Computed values

r2SCAN predicts that orthorhombic W-Ru-Ir compound WRuIr2 (Ama2) has an E_hull of 16 meV per atom, a cohesive energy of 7.47 eV/atom, a N(E_F) of 0.39 per eV per atom, an unrenormalized Sommerfeld coefficient γ_0 of 3.72 mJ/(mol K²), a mass per unit volume of 19.46 g cm⁻³ and a formation energy per atom including spin-orbit coupling of -0.339 eV/atom. r2SCAN gives monoclinic Ba-Ca-Ag compound Ba2Ca3Ag4 (P2_1/c) an E_hull of 0.0 meV per atom, a cohesive energy of 2.69 eV/atom, a N(E_F) of 0.57 per eV per atom, an unrenormalized Sommerfeld coefficient γ_0 of 11.97 mJ/(mol K²) and a mass per unit volume of 4.79 g cm⁻³. r2SCAN gives CoPdZn6 (P4/mmm) an E_hull of 46 meV per atom, a cohesive energy of 2.39 eV/atom, a N(E_F) of 0.30 per eV per atom, an unrenormalized Sommerfeld coefficient γ_0 of 5.60 mJ/(mol K²) and a mass per unit volume of 8.67 g cm⁻³. r2SCAN predicts that tetragonal scandium palladium antimonide Sc3Pd12Sb (P4/mmm) has an E_hull of 3 meV per atom, a cohesive energy of 4.74 eV/atom, a N(E_F) of 0.36 per eV per atom, an unrenormalized Sommerfeld coefficient γ_0 of 13.6 mJ/(mol K²), a mass per unit volume of 10.07 g cm⁻³ and a formation energy per atom including spin-orbit coupling of -0.749 eV/atom. r2SCAN gives orthorhombic Mg-Zn-Ga compound MgZn2Ga5 (Immm) an E_hull of 118 meV per atom, a cohesive energy of 2.30 eV/atom, a N(E_F) of 0.29 per eV per atom, an unrenormalized Sommerfeld coefficient γ_0 of 5.52 mJ/(mol K²) and a mass per unit volume of 5.85 g cm⁻³. r2SCAN+rVV10 gives La5InS4 (I4/m) an E_hull of 74 meV per atom, a cohesive energy of 5.64 eV/atom, a N(E_F) of 0.40 per eV per atom, an unrenormalized Sommerfeld coefficient γ_0 of 9.5 mJ/(mol K²) and a mass per unit volume of 5.72 g cm⁻³. r2SCAN gives orthorhombic molybdenum nickel phosphide MoNiP2 (Pnma) an E_hull of 91 meV per atom, a cohesive energy of 4.80 eV/atom, a N(E_F) of 0.37 per eV per atom, an unrenormalized Sommerfeld coefficient γ_0 of 3.52 mJ/(mol K²) and a mass per unit volume of 6.89 g cm⁻³. r2SCAN predicts that tetragonal V-Mn-Fe compound V4MnFe3 (P4/mmm) has an E_hull of 36 meV per atom, a cohesive energy of 4.59 eV/atom, a N(E_F) of 0.53 per eV per atom, an unrenormalized Sommerfeld coefficient γ_0 of 10.00 mJ/(mol K²) and a mass per unit volume of 6.79 g cm⁻³.